Simulation summary

With PET-OMat-S (machine-learned potential), we obtain for cubic Cu₅Zn₈ in I4̄3m a volume of the unit cell of 697.1 Å³, a number of atoms in the cell of 52 and a volume per atom of 13.41 Å³. Calculations on orthorhombic Hf₃SnO₈ in Pmm2 with SevenNet-l3i5 (machine-learned potential) yield a cell volume V (12 atoms) of 138.2 Å³ and a volume per atom of 11.51 Å³. Calculations on orthorhombic Al₂Ga₂PAs₃ in Amm2 with PBEsol yield a unit-cell volume of 354.4 Å³, a number of formula units Z of 2 and a volume per atom of 22.15 Å³. Calculations on monoclinic BiSbS₂O₆F₂ in Pm with SevenNet-0 (machine-learned potential) yield a unit-cell volume of 211.7 Å³ and a number of atoms in the cell of 12. With PBEsol, we obtain for CoPtAl2 in P21 a unit-cell volume of 105.7 Å³ and a number of formula units Z of 2. With Stillinger-Weber (force field), we obtain for orthorhombic Cd₄SSeTe₂ in Amm2 a volume of the conventional unit cell of 478.9 Å³, a number of formula units Z of 2 and a volume per atom of 29.93 Å³. Calculations on cubic Yb₃InN in Pm3̄m with r2SCAN yield a cell volume V of 110.3 Å³ and a number of atoms in the cell of 5. Calculations on Ruddlesden-Popper distrontium titanate with r2SCANh yield a cell volume V of 189.0 Å³, a number of atoms in the cell of 14 and a volume per atom of 13.50 Å³. Calculations on orthorhombic magnesium indate in Imma with r2SCAN yield a conventional cell volume of 350.3 Å³ and a number of atoms in the cell of 28. Calculations on tetragonal CsRbF₂ in P4/mmm with PBE yield a unit cell volume of 105.3 Å³, a number of atoms in the cell of 4 and a volume per atom of 26.33 Å³. Calculations on orthorhombic AgGa₂SbTe₂ in Cmc2₁ with HSE06+D3 yield a volume of the conventional unit cell (Z = 4) of 689.5 Å³. Calculations on orthorhombic SrLa₇ in Immm with r2SCAN yield a conventional cell volume (16 atoms) of 651.8 Å³ and a volume per atom of 40.74 Å³. Calculations on hexagonal WMo₃Se₈ in P6̄m2 with rev-vdW-DF2 yield a volume of the unit cell of 246.3 Å³ and a number of formula units Z of 1. With r2SCAN, we obtain for wurtzite-derived Mg₂PN₃ a unit cell volume of 258.7 Å³ and a number of atoms in the cell of 24. Calculations on Li2SiTeO6 in R3 with r2SCAN yield a unit-cell volume (hexagonal axes) of 295.1 Å³, a number of formula units Z of 3 and a volume per atom of 9.838 Å³. Calculations on monoclinic BiSb₃Te₆ in Pm with PET-MAD-S 1.6+D3(BJ) (machine-learned potential) yield a volume of the unit cell (Z = 1) of 334.4 Å³. Calculations on RuPd2NiSi4 in Pm with MACE-MPA-0 (machine-learned potential) yield a volume of the conventional unit cell of 110.8 Å³ and a number of formula units Z of 1. With HSE06, we obtain for tetragonal CaTa₇O₉ in P4/mmm a cell volume (Z = 1) of 211.8 Å³. Calculations on Ca3LaY4C16 in I4mm with PET-OMAD-S (machine-learned potential) yield a cell volume V of 693.5 Å³ and a number of atoms in the cell of 48. Calculations on cubic ZrTaC₂ in Fd3̄m with MACE-MPA-0 (machine-learned potential) yield a volume of the unit cell (Z = 16) of 768.9 Å³. With PBEsol, we obtain for tetragonal ThRhSi₃ in I4mm a conventional cell volume (10 atoms) of 172.0 Å³. With r2SCAN+rVV10, we obtain for CaHgSn2P2 in P-3m1 a volume of the unit cell (6 atoms) of 148.7 Å³. Calculations on cubic Mg₆ZnAl in Pm3̄ with PET-OMAD-S (machine-learned potential) yield a cell volume V (8 atoms) of 162.3 Å³. With PBEsol, we obtain for orthorhombic TiRhCoCu in Pmmm a volume of the unit cell of 49.41 Å³ and a number of formula units Z of 1.